[r2SCAN] La3NiPt2In3 [P-62m]: superconducting pairing gap = 0.78 meV, relative spread of SC gap values = 16 %, λL = 82 nm, SC coherence length (ξ) = 43 nm, phonon-enhanced Sommerfeld coefficient = 43 mJ/(K² mol of formula units), total density of states at EF (spin up + spin down) = 1.09 per eV per atom
[r2SCAN] ZrNbP [Pnma]: superconducting pairing gap = 0.030 meV, λL = 71 nm, SC coherence length (ξ) = 2000 nm, phonon-enhanced Sommerfeld coefficient = 4.3 mJ/(K² mol of formula units), total density of states at EF (spin up + spin down) = 0.45 per eV per atom, plasma energy ħω_p = 3.3 eV
[PBEsol with spin–orbit coupling] Li2AgPb [F-43m]: superconducting pairing gap = 0.067 meV, λL = 42 nm, SC coherence length (ξ) = 1900 nm, phonon-enhanced Sommerfeld coefficient = 3.8 mJ/(K² mol of formula units), total density of states at EF (spin up + spin down) = 0.27 per eV per atom, plasma energy ħω_p = 5.7 eV
[PBEsol] Zr7As4 [C2/m]: superconducting pairing gap = 0.095 meV, λL = 110 nm, SC coherence length (ξ) = 320 nm, phonon-enhanced Sommerfeld coefficient = 27 mJ/(K² mol of formula units), total density of states at EF (spin up + spin down) = 0.73 per eV per atom, plasma energy ħω_p = 2.1 eV
[PBEsol with spin–orbit coupling] TaRu3 [P-6m2]: superconducting pairing gap = 0.62 meV, relative spread of SC gap values = 44 %, λL = 42 nm, SC coherence length (ξ) = 97 nm, phonon-enhanced Sommerfeld coefficient = 14 mJ/(K² mol of formula units), total density of states at EF (spin up + spin down) = 0.87 per eV per atom
[r2SCAN] CaGa [Cmcm]: superconducting pairing gap = 0.15 meV, relative spread of SC gap values = 170 %, λL = 59 nm, SC coherence length (ξ) = 530 nm, phonon-enhanced Sommerfeld coefficient = 3.4 mJ/(K² mol of formula units), total density of states at EF (spin up + spin down) = 0.45 per eV per atom
[PBEsol with spin–orbit coupling] ThNiIn [P-62m]: superconducting pairing gap = 0.032 meV, λL = 87 nm, SC coherence length (ξ) = 1500 nm, phonon-enhanced Sommerfeld coefficient = 5.8 mJ/(K² mol of formula units), total density of states at EF (spin up + spin down) = 0.58 per eV per atom, plasma energy ħω_p = 2.7 eV
[PBEsol with spin–orbit coupling] Heusler ScPd2Sn [Fm-3m]: superconducting pairing gap = 0.40 meV, relative spread of SC gap values = 76 %, λL = 60 nm, SC coherence length (ξ) = 160 nm, phonon-enhanced Sommerfeld coefficient = 7.3 mJ/(K² mol of formula units), total density of states at EF (spin up + spin down) = 0.44 per eV per atom